Ca₃PtGa₃Ge₂ (#189) | r2SCAN | CIELAB lightness L*: 80 | colour parameter a*: -5 | CIELAB b*: 2 | chroma C*: 5
URuSb₂ (#129) | r2SCAN | CIELAB lightness L*: 79 | CIELAB b*: 5 | chroma C*: 6
WCoP (#189) | r2SCAN | CIELAB lightness L*: 76 | colour parameter a*: -1 | CIELAB b*: 2 | chroma C*: 2
Ti₇Co₃ (#186) | r2SCAN | CIELAB lightness L*: 80 | colour parameter a*: 3 | CIELAB b*: 1 | chroma C*: 3